Computed values

| Crystal | Symmetry | System | Theory | Highest power factor over relaxation time (300 K) [×10¹⁰ W/(m K² s)] | Highest power factor over relaxation time (600 K) [×10¹⁰ W/(m K² s)] | Highest power factor over relaxation time (900 K) [×10¹⁰ W/(m K² s)] |
|---|---|---|---|---|---|---|
| Na2PdH4 | No. 139 | electrons | r2SCAN+SOC | 7.1 | 23 | 44 |